Calculated properties

Compound & Symmetry & Functional & Result \\
\hline
As2La8S3Sb3 & C2/m, No. 12 & GGA-PBEsol & conventional cell volume (32 atoms) 929.8 Å³; volume per atom 29.06 Å³ \\
Br8CeKPb2 & P2/m, No. 10 & r²SCAN+U & conventional cell volume (Z = 1) 459.1 Å³ \\
MnO6SSr & P312, No. 149 & SCAN+rVV10 & conventional cell volume 104.1 Å³; number of formula units Z 1 \\
As5Li11Si6Te22 & C2, No. 5 & r²SCAN+rVV10 & conventional cell volume 2335 Å³; number of formula units Z 2; volume per atom 26.53 Å³ \\